| Compound | Symmetry | Method | Result |
|---|---|---|---|
| ZnMgSe2 | P-4m2 | PET-MAD-S 1.6 (machine-learned potential) | cell volume V (4 atoms) 97.89 Å³; volume per atom 24.47 Å³ |
| IrBe2 | Fddd | r2SCAN+rVV10 | cell volume V (Z = 8) 241.4 Å³ |